First-principles data

Formula	Space group	Method	Magnetic moment [μB/formula unit]
Ir1 Pu1 Sn1	P-62m, No. 189	r2SCAN	0.00